First-principles data

MoWPt₄Si₆ in Pm, #6, (001) plane strained biaxially by -2%; r²SCAN; distance from molybdenum to the furthest atom in its first coordination sphere: 2.981 Å; ε⊥ (normal to the (001) plane): 1.587 %